Hf2CuAl (Amm2, No. 38)
functional: PET-OMAD-S (machine-learned potential)
min. optical phonon freq. at Γ (imag. as negative): 106.1 1/cm

InGa3As3Sb (Pm, No. 6)
functional: PET-OMat-S (machine-learned potential)
min. optical phonon freq. at Γ (imag. as negative): 37.90 1/cm

Ga3BSb4 (P-4m2, No. 115)
functional: r2SCAN
min. optical phonon freq. at Γ (imag. as negative): 49.45 1/cm

Sb2ZrO5 (Cmc21, No. 36)
functional: PBEsol
min. optical phonon freq. at Γ (imag. as negative): 52.97 1/cm
⟨ε∞⟩: 5.784
mean long-wavelength refractive index: 2.405

ZnO (zinc oxide), -0.5% uniaxial strain along [1-100]
functional: PET-OMAD-S+D3(BJ) (machine-learned potential)
min. optical phonon freq. at Γ (imag. as negative): 82.06 1/cm
κl,avg (300 K): 31.00 W/m-K
κL (⊥ c, 300 K): 30.27 W/m-K
c-axis κ_lat at room temperature: 32.47 W/m-K
mean phonon thermal conductivity κph at room temperature, excluding phonon-isotope scattering: 33.69 W/m-K
experiment: unstrained ZnO (P63mc): thermal conductivity = 60 W/(m K) (ceramic, 298 K, 0.5% porosity), thermal conductivity = 54 W/(m K) (single crystal, along c, 300 K); unstrained ZnO (wurtzite, P63mc): thermal conductivity = 60 W/(m K) (in the basal plane)

Cu3Al3SiSe8 (P-4)
functional: r2SCAN
min. optical phonon freq. at Γ (imag. as negative): 57.70 1/cm

Ba2Mn4PbGe3 (Amm2, No. 38)
functional: PBEsol
min. optical phonon freq. at Γ (imag. as negative): 64.23 1/cm

Mn2CoFe3 (Cmmm, No. 65)
functional: SevenNet-l3i5 (machine-learned potential)
min. optical phonon freq. at Γ (imag. as negative): 193.4 1/cm

Cd3SnSe4 (I-42m, No. 121), -2% uniaxial strain along [100]
functional: MACE-MPA-0 (machine-learned potential)
min. optical phonon freq. at Γ (imag. as negative): 25.22 1/cm

rutile vanadium dioxide, at 2.5 GPa
functional: PBEsol
min. optical phonon freq. at Γ (imag. as negative): -237.3 1/cm

MgAg2Al2 (C2/m), at 3 GPa
functional: PET-OMat-S (machine-learned potential)
min. optical phonon freq. at Γ (imag. as negative): 64.58 1/cm

Mg2SnS3O (Cm, No. 8), +1.8% shear strain between [001] and [010]
functional: PET-OMAD-S (machine-learned potential)
min. optical phonon freq. at Γ (imag. as negative): 78.06 1/cm

MoIr5 (Cmmm, No. 65)
functional: HSE06
min. optical phonon freq. at Γ (imag. as negative): 88.62 1/cm

α′-CoFe, -2.4% biaxial strain in the (110) plane
functional: HISS
min. optical phonon freq. at Γ (imag. as negative): 281.6 1/cm

NbNi5 (Cmmm)
functional: MACE-MPA-0 (machine-learned potential)
min. optical phonon freq. at Γ (imag. as negative): 153.5 1/cm

WRu2 (P-1)
functional: HSE06
min. optical phonon freq. at Γ (imag. as negative): 48.22 1/cm